Calculated properties

r2SCAN+rVV10 gives LiNbO2 (0001) with an Ag2F (10-10) overlayer a shortest distance across of 1.80 Å and an interface dipole of 3.31 eV.
r2SCAN+rVV10 gives Cu2CdGeTe4 (001) with a NbAs (001) overlayer a shortest distance across of 2.65 Å.
r2SCAN+rVV10 predicts that Sr2PdO3 (001) with a Ni2B (110) overlayer has a shortest distance across of 1.93 Å and an interface dipole of 2.40 eV.
r2SCAN+rVV10 predicts that Fm-3m Ag(111) on R-3m NaTmS2(0001) has a shortest distance across of 2.87 Å and an interface dipole of 1.61 eV.
r2SCAN+rVV10 predicts that c-BN (110) with a Ta2N (10-10) overlayer has a shortest distance across of 1.67 Å and an interface dipole of -1.10 eV.
r2SCAN+rVV10 predicts that Pm-3m YMg(100) on Ia-3d Y3Al5O12(100) has a shortest distance across of 2.12 Å and an interface dipole of 0.47 eV.
r2SCAN+rVV10 gives Ca2GeO4 (010) with a WC (11-20) overlayer a shortest distance across of 2.06 Å and an interface dipole of 2.61 eV.
r2SCAN+rVV10 gives Fm-3m Ag(111) on R-3c AlF3(01-12) a shortest distance across of 2.56 Å and an interface dipole of -0.127 eV.
r2SCAN+rVV10 predicts that rhombohedral LaAlO3 (10-14) with a CoGe2 (201) overlayer has a shortest distance across of 1.94 Å and an interface dipole of 0.87 eV.
r2SCAN+rVV10 predicts that LaFeO3 (110) with a Re (0001) overlayer has a shortest distance across of 1.99 Å and an interface dipole of 1.34 eV.
r2SCAN+rVV10 gives BaS (100) with a PtSe2 (0001) overlayer a shortest distance across of 3.47 Å and an interface dipole of 0.922 eV.
r2SCAN+rVV10 predicts that P6/mmm ThNi2(10-10) on Pm-3m Ca3SnO(110) has a shortest distance across of 2.05 Å and an interface dipole of 2.73 eV.
r2SCAN+rVV10 predicts that FeGa3 (111) with a Sb2Te (0001) overlayer has a shortest distance across of 2.47 Å and an interface dipole of 0.600 eV.
r2SCAN+rVV10 gives Nb2O5 (100) with a Si2N2O (100) overlayer a shortest distance across of 1.63 Å.
r2SCAN+rVV10 gives AlInAs2 (100) [zincblende (110)] with a trigonal SiO2 (01-11) overlayer a shortest distance across of 1.72 Å.
r2SCAN+rVV10 predicts that SnO2 (100) with a Hf2Ge (211) overlayer has a shortest distance across of 1.95 Å and an interface dipole of -1.63 eV.
r2SCAN+rVV10 predicts that P6/mmm TaB2(10-11) on R-3m GeSb2Te4(0001) has a shortest distance across of 2.40 Å and an interface dipole of 0.112 eV.
r2SCAN+rVV10 gives P6/mmm YGa2(11-20) on Pnma SrCaSi(001) a shortest distance across of 2.48 Å and an interface dipole of 1.86 eV.
r2SCAN+rVV10 gives ZnSe (100) with a PdP2O6 (010) overlayer a shortest distance across of 1.94 Å.
r2SCAN+rVV10 predicts that NaNO3 (0001) with a MoSi2 (101) overlayer has a shortest distance across of 1.61 Å and an interface dipole of 1.55 eV.
r2SCAN+rVV10 gives SiO2 (100) (P41212) with a BeS (110) overlayer a shortest distance across of 1.49 Å.
r2SCAN+rVV10 gives Fm-3m Co2MnSi(110) on Fm-3m LiBr(100) a shortest distance across of 3.03 Å and an interface dipole of 0.826 eV.
r2SCAN+rVV10 gives MgGeP2 (001) with a ZnSe (100) overlayer a shortest distance across of 2.31 Å.
r2SCAN+rVV10 gives MgF2 (100) with a Pd3Sn (100) overlayer a shortest distance across of 2.41 Å and an interface dipole of -0.09 eV.
r2SCAN+rVV10 gives Mg2V2O7 (001) with a CoSi2 (110) overlayer a shortest distance across of 1.70 Å and an interface dipole of 0.52 eV.
r2SCAN+rVV10 gives Ag3PO4 (110) with an Ag (100) overlayer a shortest distance across of 2.34 Å and an interface dipole of -1.03 eV.
r2SCAN+rVV10 gives GeAsSe (001) with a Be (10-10) overlayer a shortest distance across of 2.20 Å and an interface dipole of 0.08 eV.
r2SCAN+rVV10 gives Ag2BaGeS4 (110) with a TiSi2 (001) (Fddd) overlayer a shortest distance across of 2.47 Å and an interface dipole of -0.0942 eV.
r2SCAN+rVV10 predicts that SiO2 (100) (P41212) with a cubic SrZrO3 (110) overlayer has a shortest distance across of 1.60 Å and an interface dipole of -3.08 eV.
r2SCAN+rVV10 predicts that AlInP2 (100) [zincblende (110)] with a MoGe2 (001) overlayer has a shortest distance across of 2.29 Å and an interface dipole of -0.61 eV.
r2SCAN+rVV10 predicts that Zn3P2 (001) with a Cu3NbS4 (100) overlayer has a shortest distance across of 2.26 Å.
r2SCAN+rVV10 gives SiC (111)B (F-43m) with a TlI (010) overlayer a shortest distance across of 2.58 Å.